Simulation summary

Task: estimate the r2SCAN meta-GGA result for Y7Pd2S2 [Imm2].
Answer: orbital-resolved DOS at E$_{F}$ for Y 4d (eV⁻¹ per Y atom) 0.96, orbital-resolved DOS at E$_{F}$ for Pd 4d (eV⁻¹ per Pd atom) 0.15 and orbital-resolved DOS at E$_{F}$ for S 3p (eV⁻¹ per S atom) 0.051

Q: What does r2SCAN meta-GGA give for Sr2BiSnO6 [P21/c]?
A: The density of states at the Fermi level with spin-orbit coupling is 0.19 per eV per atom.

Q: What does r2SCAN with HSE06 band edges give for nitrogen at the oxygen position (N$_{\mathrm{O}}$) in Sr$_{3}$GeO$_{5}$ [P4/ncc, no. 130] (on the 16g position, fractional coordinates 0.08, 0.66, 0.4)?
A: The number of unpaired electrons in the +1 charge state is 2, the number of unpaired electrons in the 0 charge state is 1 and the number of unpaired electrons in the -1 charge state is 0.00.

Q: What does r2SCAN+rVV10 give for R-3m RbErS2(0001) on Fm-3m SrF2(111)?
A: The work of separation W$_{sep}$ is 0.211 J/m², the minimum interfacial distance is 3.02 angstrom and the interface dipole is -0.405 eV.